Computed values

1. monoclinic Pr2(HPO3)3·H2O [P21/c, #14], oxygen self-interstitial: HSE (remark: 4f levels left out) transition level ε(+/2+) measured from the VBM 0.04 eV, transition level ε(+/2+) measured down from the CBM 7.39 eV, transition level ε(0/+) measured from the VBM 1.11 eV, transition level ε(0/+) measured down from the CBM 6.32 eV, transition level ε(-/0) measured from the VBM 3.23 eV, transition level ε(-/0) measured down from the CBM 4.20 eV
2. Rh2O3 [Pbcn], C on O's site, site 4c at 0 0.55 0.25: r2SCAN with HSE06 band edges (remark: further charges may be stable) transition level ε(-/0) measured from the VBM 1.47 eV, transition level ε(-/0) measured down from the CBM 1.07 eV, transition level ε(2-/-) measured from the VBM 1.67 eV, transition level ε(2-/-) measured down from the CBM 0.88 eV
3. orthorhombic CsAgCl2, interstitial hydrogen: r2SCAN+rVV10 with HSE06 band edges (remark: further charges may be stable) transition level ε(-/+) measured from the VBM 1.95 eV, transition level ε(-/+) measured down from the CBM 1.84 eV
4. triclinic C16H10Cl4O6Zn [P-1, #2], hydrogen vacancy, lattice site 2i, frac. coords [0.5, 0.63, 0.51]: HSE transition level ε(-/0) measured from the VBM 2.16 eV, transition level ε(-/0) measured down from the CBM 2.12 eV
5. tetragonal ordered Hf0.5Ti0.5O2 [I41/a, #88], iron on the hafnium site: HSE transition level ε(0/+) measured from the VBM 0.56 eV, transition level ε(0/+) measured down from the CBM 4.40 eV, transition level ε(-/0) measured from the VBM 0.64 eV, transition level ε(-/0) measured down from the CBM 4.32 eV, transition level ε(2-/-) measured from the VBM 3.10 eV, transition level ε(2-/-) measured down from the CBM 1.86 eV
6. orthorhombic strontium hydroxide (Sr(OH)2) [Pnma, #62], strontium vacancy: r2SCAN with HSE06 band edges (remark: further charges may be stable) transition level ε(2+/3+) measured from the VBM 0.34 eV, transition level ε(2+/3+) measured down from the CBM 5.57 eV, transition level ε(+/2+) measured from the VBM 0.90 eV, transition level ε(+/2+) measured down from the CBM 5.02 eV, transition level ε(2-/-) measured from the VBM 2.54 eV, transition level ε(2-/-) measured down from the CBM 3.38 eV
7. Ge2TeSe [R3m], As on Ge's site, site 3a at 0 0 0.17: HSE transition level ε(-/0) measured from the VBM 0.01 eV, transition level ε(-/0) measured down from the CBM 0.44 eV
8. monoclinic Ca4GeN4 [P21/c, #14], samarium on the calcium site, 4e site (0.05, 0.08, 0.38): HSE (remark: 4f levels left out) transition level ε(0/+) measured from the VBM 2.43 eV, transition level ε(0/+) measured down from the CBM 0.02 eV
9. Sr5SeS4 [C2/m], Sr vacancy, site 2a at 0 0 0: r2SCAN+rVV10 with HSE06 band edges transition level ε(2-/-) measured from the VBM 0.88 eV, transition level ε(2-/-) measured down from the CBM 2.42 eV
10. orthorhombic PNF2 [Cmc21, #36], nitrogen-on-fluorine antisite defect: r2SCAN+rVV10 with HSE06 band edges transition level ε(0/+) measured from the VBM 2.06 eV, transition level ε(0/+) measured down from the CBM 5.60 eV, transition level ε(-/0) measured from the VBM 3.50 eV, transition level ε(-/0) measured down from the CBM 4.16 eV, transition level ε(2-/-) measured from the VBM 4.60 eV, transition level ε(2-/-) measured down from the CBM 3.06 eV
11. tetragonal MgP2 [P43212, #96], phosphorus vacancy, 8b position, fractional coordinates 0.02, 0.02, 0.63: DD-RSH-CAM transition level ε(0/+) measured from the VBM 1.39 eV, transition level ε(0/+) measured down from the CBM 1.02 eV, transition level ε(-/0) measured from the VBM 1.47 eV, transition level ε(-/0) measured down from the CBM 0.94 eV
12. wurtzite InAs [P63mc], As on In's site: DD-RSH-CAM (remark: further charges may be stable) transition level ε(+/2+) measured from the VBM 0.33 eV, transition level ε(+/2+) measured down from the CBM 0.24 eV
13. zircon-type hafnium orthosilicate, interstitial nitrogen: HSE transition level ε(3+/5+) measured from the VBM 0.37 eV, transition level ε(3+/5+) measured down from the CBM 6.87 eV, transition level ε(-/0) measured from the VBM 3.07 eV, transition level ε(-/0) measured down from the CBM 4.17 eV, transition level ε(3-/-) measured from the VBM 4.84 eV, transition level ε(3-/-) measured down from the CBM 2.39 eV
14. monoclinic ZrO2 [P21/c], Al on Zr's site next to Al on Zr's site: PBE0 transition level ε(2-/0) measured from the VBM 2.20 eV
15. monoclinic BaBi2B4O10 [P21/c, #14], nitrogen on the oxygen site, 4e site (0.13, 0.66, 0.4): DD-RSH-CAM transition level ε(+/3+) measured from the VBM 0.64 eV, transition level ε(+/3+) measured down from the CBM 5.24 eV, transition level ε(0/+) measured from the VBM 1.07 eV, transition level ε(0/+) measured down from the CBM 4.81 eV, transition level ε(-/0) measured from the VBM 2.73 eV, transition level ε(-/0) measured down from the CBM 3.15 eV
16. tetragonal strontium magnesium molybdate (Sr2MgMoO6) [I4/m, #87], magnesium-on-strontium antisite defect: HSE transition level ε(2+/3+) measured from the VBM 0.69 eV, transition level ε(2+/3+) measured down from the CBM 2.85 eV, transition level ε(0/2+) measured from the VBM 1.21 eV, transition level ε(0/2+) measured down from the CBM 2.34 eV
17. amorphous LaAlO3, V on Al's site, mean over sites: HSE (remark: this method failed its lab check; a learned potential made the glass) transition level ε(+/2+) measured from the VBM 1.74 eV, transition level ε(+/2+) measured down from the CBM 3.52 eV, transition level ε(0/+) measured from the VBM 2.88 eV, transition level ε(0/+) measured down from the CBM 2.39 eV, transition level ε(-/0) measured from the VBM 4.43 eV, transition level ε(-/0) measured down from the CBM 0.84 eV
18. Te2Se [P63mc], Cl on Se's site: HSE transition level ε(0/+) measured from the VBM 0.80 eV, transition level ε(0/+) measured down from the CBM 0.00 eV
19. tetragonal BaHfN2 [P4/nmm, #129], interstitial hydrogen: DD-RSH-CAM transition level ε(-/+) measured from the VBM 2.23 eV, transition level ε(-/+) measured down from the CBM 0.38 eV
20. orthorhombic CdBe2Se3 [Fdd2, #43], interstitial hydrogen: HSE transition level ε(-/+) measured from the VBM 1.55 eV, transition level ε(-/+) measured down from the CBM 1.80 eV
21. monoclinic AlNbO4 [C2/m], V on Nb's site: HSE (remark: further charges may be stable) transition level ε(0/+) measured from the VBM 0.74 eV, transition level ε(0/+) measured down from the CBM 3.93 eV, transition level ε(-/0) measured from the VBM 2.72 eV, transition level ε(-/0) measured down from the CBM 1.95 eV
22. diamond (carbon), oxygen–sulfur defect pair (O_C–S_C): HSE (remark: O_C–S_C(0) has rearranged away from the named sites) transition level ε(0/+) measured from the VBM 1.85 eV, transition level ε(0/+) measured down from the CBM 3.45 eV
23. BaZnSnS4 [Fdd2], S vacancy, site 16b at 0.13 0.46 0.88: DD-RSH-CAM (remark: further charges may be stable) transition level ε(+/2+) measured from the VBM 1.48 eV, transition level ε(+/2+) measured down from the CBM 2.69 eV, transition level ε(0/+) measured from the VBM 1.48 eV, transition level ε(0/+) measured down from the CBM 2.69 eV
24. wurtzite GaN [P63mc], Ca on Ga's site next to Li on Ga's site: r²SCAN (remark: the host may rearrange around Ca_Ga–Li_Ga(0)) transition level ε(2-/0) measured from the VBM 0.69 eV